crystal; space group; method; result
lithium tantalum carbide LiTa4C5; I4/m; DFT-r2SCAN; "volume of the unit cell 218.4 Å³; number of formula units Z 2; volume per atom 10.92 Å³"
ZrTaNi2Au2Al2; P3m1; DFT-r2SCAN; volume of the unit cell (8 atoms) 127.7 Å³
TaWIrNi5; Amm2; DFT-r2SCAN; "unit-cell volume 197.8 Å³; number of formula units Z 2"
ordered Cs0.5K0.5S; Imm2; DFT-HSE06; "unit cell volume 313.9 Å³; number of atoms in the cell 8; volume per atom 39.24 Å³"
CdZn2SSe2; I-4m2; DFT-PBE; "volume of the unit cell (Z = 2) 290.3 Å³; volume per atom 24.20 Å³"
LaCu2SiAs; I4mm; BLYP; volume of the unit cell (10 atoms) 192.3 Å³
vanadium ruthenium boride VRu2B; P6_3/mmc; DFT-r2SCAN; "unit cell volume 96.64 Å³; number of atoms in the cell 8"
Y-Nb-Sn compound YNb6Sn6; P6/mmm; DFT-r2SCAN; "volume of the unit cell 277.4 Å³; number of formula units Z 1"